DFT results

Q: What does HSE06 hybrid DFT give for substitutional tellurium on the tantalum site in amorphous Ta2O5 (arithmetic mean over sites) (remark: this method missed its lab check; a learned potential made the glass)?
A: The Et − EV, vertical transition +1 → 0 is 4.61 eV, the unrelaxed charge transition level, energy below E_CBM, +1 → 0 in the +1 geometry is 0.28 eV, the Et − EV, vertical transition 0 → +1 is 1.28 eV, the unrelaxed charge transition level, energy below E_CBM, 0 → +1 in the 0 geometry is 3.60 eV, the Et − EV, vertical transition 0 → -1 is 3.44 eV and the unrelaxed charge transition level, energy below E_CBM, 0 → -1 in the 0 geometry is 1.45 eV.

Q: What does HSE06 hybrid DFT give for V on Hf's site in amorphous HfAl2O5 (mean over sites) (remark: this method missed its lab check; a learned potential made the glass)?
A: The Et − EV, vertical transition -1 → 0 is 1.40 eV, the unrelaxed charge transition level, energy below E_CBM, -1 → 0 in the -1 geometry is 4.33 eV, the Et − EV, vertical transition -2 → -1 is 3.34 eV and the unrelaxed charge transition level, energy below E_CBM, -2 → -1 in the -2 geometry is 2.39 eV.